crystal, space group, case, theory, remark, result
Mg₂BrI₃, No. 6, "+3% uniaxial strain along [010], other dimensions held", MACE-MPA-0+D3(BJ) (machine-learned potential), -, lowest optical phonon at the zone centre (negative if imaginary) 59.88 cm⁻¹
K₂Zn(NH₂)₄, No. 2, -, r2SCAN shifted to the HSE06 gap, -, refractive index at long wavelengths 1.61; electronic permittivity 2.60; refractive index at 589 nm 1.64; birefringence at long wavelengths 0.050; birefringence at 589 nm 0.068; Abbe number 30
Cu4HfTe4, I-42m, holes, r2SCAN+SOC, "The undoped crystal's own electrons and holes change the coefficient by 10 μV/K or more up to 10¹⁸ per cm³ at 900 K, and the second set's often at heavier doping and lower temperature too. Those values hang on the gap, and on giving electrons and holes the same relaxation time. r2SCAN usually makes a gap too narrow. HSE06 gives these bands a gap of 1.88 eV", "highest power factor over relaxation time (with a coefficient of at least 100 microvolt per K, 300 K) 9.0 ×10¹⁰ W/(m K² s)"
Cu₂Cd(BO₃)₂, No. 121, -, r2SCAN+U, -, largest atomic moment 0.68 μB; magnetisation 0.00 T; lead of parallel spins over the best other order -15 meV per magnetic atom